Simulation summary

orthorhombic NaFePO4 in Pnma
functional: r2SCAN+U shifted to the HSE06 gap
n∞: 1.68
ε_inf: 2.81
real part of the complex refractive index at 589 nm: 1.69
long-wavelength birefringence: 0.000
birefringence value (Δn) at λ = 589 nm: 0.002
Abbe number (νd): 52
lab value: refractive index 1.695 (maricite, at 589 nm)

tetragonal In2Ga3As3Sb2 in I-4m2
functional: HSE06 hybrid DFT
calculated largest energy gap near the Fermi level: 0.431 eV
calculated gap between the highest occupied and lowest unoccupied levels: 0.431 eV

Pd2B on Si(111)
functional: r2SCAN with HSE06 band edges
remark: this method failed its lab check
electron Schottky barrier: 0.62 eV
hole Schottky barrier: 0.50 eV

ScZr2TaO in P4/mmm
functional: r2SCAN meta-GGA
average atomic basin volume of scandium from Bader analysis: 11.2 Å^3
average atomic basin volume of zirconium from Bader analysis: 17.2 Å^3
average atomic basin volume of tantalum from Bader analysis: 32.1 Å^3
average atomic basin volume of oxygen from Bader analysis: 10.4 Å^3

hexagonal ScZnSi in P6_3/mmc
functional: r2SCAN meta-GGA
volume: 16.9 Å^3/atom

LaPt2Ga2 in P4/nmm
functional: r2SCAN meta-GGA
unscreened plasma frequency: 4.45 eV
rms band velocity at the Fermi level: 4.70 ×10⁵ m/s
product of resistivity and mean free path: 12.5 ×10⁻¹⁶ Ω m²
min. plasma freq.: 2.52 eV
largest principal plasma frequency: 5.15 eV
figure of merit ρλ along the optimal transport axis: 9.41 ×10⁻¹⁶ Ω m²

orthorhombic Y7Ga2Te2 in Imm2
functional: r2SCAN meta-GGA
shear modulus μ: 34.2 GPa
tensile modulus: 86.5 GPa
ν: 0.26
ρ_calc: 5.48 g cm⁻³
bulk modulus: 60.5 GPa
universal anisotropy index (5G_V/GR + KV/KR − 6): 0.39

tetragonal YMgPt2 in P4/mmm
functional: r2SCAN meta-GGA
N(EF) including spin-orbit coupling: 0.42 per eV per atom
E_coh with spin-orbit coupling: 5.01 eV/atom

rhombohedral MgCdPd3Si in R3m, uniaxial strain ε = +1.6% along [1-100]
functional: MACE-MPA-0 (machine-learned potential)
lowest Γ-point phonon frequency excluding acoustic modes (imaginary reported as negative): -39.67 cm⁻¹

orthorhombic Fr4RbBr5(001) surface in Immm, film thickness 12.8 Å
functional: optPBE-vdW
conduction band minimum below the vacuum level: 2.35 eV

triclinic MgZr6N in P-1, Hf-for-Zr substitution (14-fold site), 1 in every 18 substituted
functional: r2SCAN meta-GGA
near-Fermi-level density of states (DOS, window half-width ≈ 0.4 eV): 0.869 states/eV per atom

triclinic Nb2MoO8 in P1, O self-interstitial
functional: r2SCAN with HSE06 band edges
trap level Et − Ev (3+/4+): 0.04 eV
trap depth Ec − Et (3+/4+): 3.25 eV
trap level Et − Ev (0/+): 1.95 eV
trap depth Ec − Et (0/+): 1.35 eV
trap level Et − Ev (2−/0): 2.06 eV
trap depth Ec − Et (2−/0): 1.23 eV

ScSeS in C2/m
functional: r2SCAN meta-GGA
CBM effective mass: 0.56 mₑ

Li(100) on top of Fe3Al(111), coincidence cell 3
functional: r2SCAN+rVV10
interfacial work of separation: 2.00 J/m²
shortest interatomic distance across the interface: 2.47 Å
ΔΦ (film relative to the substrate): -0.729 eV

Sr3Ag7Zn2 in R-3m
functional: r2SCAN meta-GGA
average atomic basin volume of strontium from Bader analysis: 20.3 Å^3
average atomic basin volume of silver from Bader analysis: 24.3 Å^3
average atomic basin volume of zinc from Bader analysis: 17.2 Å^3

orthorhombic NbFe4B2 in Cmmm
functional: r2SCAN meta-GGA
CIELAB lightness: 80
a*: 0.00
CIE b*: 4
C* value in CIELAB color space: 4